DFT results

Ca3Ga2Si3O12 garnet by the Bethe-Salpeter equation (on r2SCAN's bands) => BSE binding energy of the lowest singlet exciton 0.549 eV, singlet–triplet exchange splitting of the lowest exciton 68.2 meV, energy spacing from the lowest singlet exciton (S1) to the first nondark one 87 meV
monoclinic CuInSeS (space group Cc, monoclinic), indium-on-copper antisite defect (In_{Cu}) by DFT-HSE06 => double donor level (+1/+2) above Ev 0.96 eV, double donor level (+1/+2) below Ec 0.04 eV, donor level (0/+1) above Ev 1.00 eV, donor level (0/+1) below Ec 0.00 eV
monoclinic Ba2PbWO6 (space group C2/m, monoclinic) by optB88-vdW => formation energy -2.7 eV atom⁻¹
AuCd-type MoIr by PBEsol with spin–orbit coupling => superconducting Tc for a Coulomb pseudopotential of 0.10 1.8 K, superconducting Tc for a Coulomb pseudopotential of 0.16 0.38 K
monoclinic Sr3CaPa2P6 (space group C2/m, monoclinic) by r2SCAN+rVV10 => electron DOS effective mass 0.88 m0, conduction band effective density of states Nc at 300 K 2.1e+19 cm⁻³, splitting between the lowest and second-lowest conduction bands 0.22 eV, effective mass of a hole (m*h) 2.1 m0, mh* (DOS) 4.0 m0, hole effective density of states (Nv) at 300 K 2e+20 cm⁻³
trigonal Mg2CdZnTe4 (space group P3m1, trigonal) by PET-OMat-S (machine-learned potential) => min. optical phonon freq. at Γ (imag. as negative) 25.09 1/cm, isotropic average of the lattice thermal conductivity tensor at 300 K 4.122 W/(m·K), κ_lat ⊥ c at 300 K 4.443 W/(m·K), c-axis phonon thermal conductivity κph at T = 300 K 3.481 W/(m·K), orientation-averaged phonon thermal conductivity at 300 K for isotopically pure material 4.226 W/(m·K)
trigonal ordered In0.5Al0.5Sb (space group P3m1, trigonal) by evGW0@r2SCAN => calculated band gap 1.2 eV
Na2NpO2F4 (space group C2/m) by DFT-r2SCAN => volume per atom 14 Å^3/atom
orthorhombic HfZn5 (space group Cmmm, orthorhombic) by DFT-r2SCAN => shear modulus μ 55.0 GPa, Young modulus 141 GPa, Poisson's ratio 0.28, volumetric mass density 9.11 g/cc, bulk modulus (K) 106 GPa, universal anisotropy factor AU 0.45
orthorhombic Sr3Pd4As4 (space group Pmmm, orthorhombic) by DFT-r2SCAN => volume per atom 22 Å^3/atom
hexagonal Sc3WRe5(10-13) surface (space group P6_3/mcm, hexagonal) by DFT-r2SCAN => surface formation energy 2.9 J/m^2
TlMnScF6 (space group P312) by r2SCAN+U => magnetic moment 0.6 μB per atom
monoclinic Cr2MoO8 (space group Cm, monoclinic) by r2SCAN+U+rVV10 => electric field gradient Vzz at Mo 17.4 ×10²¹ V/m², molybdenum electric field gradient (EFG) asymmetry parameter 0.19, magnitude of CQ(Mo) 9.24 MHz, highest nuclear quadrupole resonance frequency of molybdenum 2.75 MHz
hexagonal Sr3BiN (space group P6_3/mmc, hexagonal), evaluated at temperature T = 600 K by r2SCAN+rVV10 => median group velocity vg of the heat carriers in the most thermally resistive direction 1.4 km s⁻¹, median lifetime of heat-carrying phonons along the direction of lowest thermal conductivity 5.3 ps
monoclinic Li2Ta3N5 (space group C2/m, monoclinic) by DFT-r2SCAN => shear modulus μ 173 GPa, Young modulus 423 GPa, Poisson's ratio 0.22, volumetric mass density 10.5 g/cc, bulk modulus (K) 245 GPa, universal anisotropy factor AU 0.17
hexagonal barium zinc orthosilicate (BaZnSiO4) (space group P6_3, hexagonal), Si–Zn antisite pair, charge: 0 by DFT-r2SCAN => site-exchange energy for two neighboring atoms 2.17 eV
triclinic C18H8F16I2N4 (space group P-1, triclinic) by r2SCAN+rVV10 => me* 8.90 m0
Ni(001) on top of ε-TaN-type TaN(11−20) by r2SCAN+rVV10 => W_sep 3.09 J/m^2, W_adh (upper limit 2 × metal surface energy) 3.09 J/m^2, θc 87 °, equilibrium interface separation deq 1.77 Å
monoclinic chromium(II) sulfide (CrS) (space group C2/c, monoclinic) by vdW-DF2 => a-axis length 4.137 Å, lattice parameter b 5.953 Å, c-axis lattice parameter 6.319 Å, crystallographic angle β 106.13 °
rhombohedral SrLa4Y3Se8 (space group R-3m, rhombohedral) by r2SCAN+rVV10 => Drude plasma frequency 4.31 eV, rms electron group velocity at EF 6.01 ×10⁵ m/s, product of resistivity and mean free path 17.2 ×10⁻¹⁶ Ω m², plasma frequency along the direction where it is lowest 4.28 eV, maximum plasma energy ħω_p 4.36 eV, ρ × λ (best axis) 16.8 ×10⁻¹⁶ Ω m²
Sr2CaIrO6 (space group Fm-3m) by DFT-r2SCAN => E_above_hull 49 meV atom⁻¹, atomisation energy per atom 5.30 eV atom⁻¹, volumetric mass density 6.02 g/cc, formation energy per atom including spin-orbit coupling -2.327 eV atom⁻¹
Bi2O2S (space group Pnnm) by DFT-HSE06 => magnetic moment 0.0 μB per atom
rhombohedral CdAlSbS (space group R3m, rhombohedral) by r2SCAN+rVV10 and r2SCAN => electron Fröhlich parameter αe 0.326, polaronic binding energy of a conduction electron 10 meV, electron effective mass including polaronic renormalisation 0.17 m0, dimensionless Fröhlich hole–phonon coupling constant 0.530, polaron binding energy Ep (holes) 17 meV, h⁺ polaron eff. mass 0.50 m0
monoclinic titanium(IV) sulfite (Ti(SO3)2) (space group P2_1/c, monoclinic), evaluated at temperature T = 300 K by r2SCAN+U => median heat-carrier speed 2.4 km s⁻¹